Calculated properties

optB88-vdW gives Rb₂PdF₂Br₂ [Pmm2] (in the unit cell of Rb₂PdF₂Cl₂) a computed smallest direct gap of 1.047 eV.
DFT-r2SCAN gives the (101) surface of In6S7 [P21/m] (ending in half a plane of In over S, from the bulk band edges) a surface electron affinity of 4.58 eV.
r2SCAN+rVV10 with HSE06 band edges gives Se-site F in CuGaTeSe [Cc] a transition level above valence band (+1/-1) of 0.59 eV and a transition level below conduction band (+1/-1) of 0.77 eV.
r2SCAN+rVV10 gives glassy Se₀.₃₈Te₀.₃₅Sb₀.₂₇ (remark: a learned potential made the glass; this method failed its lab check; its conductivities tend to be low) a Allen-Feldman thermal conductivity (600 K) of 0.165 W/(m K).
DFT-r2SCAN predicts that farringtonite magnesium phosphate [P2₁/c] has an isochoric specific heat at 298 K of 0.793 J/(g K).
optB88-vdW gives Cs₂NbCl₄I₂(1 0 0) surface [I4/mmm] (11.6 Å thick) (remark: doubtful) a work function of 4.49 eV.
r2SCAN+U gives NaCrF₄ [P2₁/c] (T = 300 K) a median free path (heat carriers) of 6.8 nm, a median speed (heat carriers) of 2.6 km/s and a median lifetime (heat carriers) of 2.7 ps.
r2SCAN + spin-orbit coupling predicts that VF3 [I41/a] has an orbital moments (spins along c, V) of -0.031 μB and an orbital moments (spins along a, V) of -0.033 μB.